DFT results

| crystal | space group | system | theory | result |
|---|---|---|---|---|
| monoclinic hafnium dioxide | - | complex formed by N replacing O and N replacing O | r²SCAN | lowest total energy found for defects 3.64 Å apart minus that of the nearest pair in the -2 charge state -0.02 eV; lowest total energy found for defects 3.84 Å apart minus that of the nearest pair in the -2 charge state -0.04 eV |
| wurtzite gallium(III) nitride | - | complex formed by S replacing N and Sn replacing Ga | r²SCAN | lowest total energy found for defects 3.23 Å apart minus that of the nearest pair in the +2 charge state -0.58 eV; lowest total energy found for defects 3.73 Å apart minus that of the nearest pair in the +2 charge state -0.56 eV; lowest total energy found for defects 3.74 Å apart minus that of the nearest pair in the +2 charge state -0.55 eV; lowest total energy found for defects 4.54 Å apart minus that of the nearest pair in the +2 charge state -0.52 eV |
| wurtzite ZnO | P63mc | Al on Zn's site next to Ga on Zn's site | r²SCAN | lowest total energy found for defects 4.56 Å apart minus that of the nearest pair in the +2 charge state -0.24 eV |